Formula & Symmetry & System & Functional & Largest ratio of power factor to scattering time at room temperature [×10¹⁰ W/(m K² s)] & Largest ratio of power factor to scattering time at 600 K [×10¹⁰ W/(m K² s)] & Largest ratio of power factor to scattering time at 900 K [×10¹⁰ W/(m K² s)] \\
\hline
orthorhombic PbReO$_{4}$Cl & Pmn2$_{1}$ & conduction electrons & r2SCAN with spin–orbit coupling & 12 & 16 & 16 \\
caesium silver bismuth chloride double perovskite & Fm-3m & p-type carriers & r2SCAN with spin–orbit coupling & 16 & 36 & 50 \\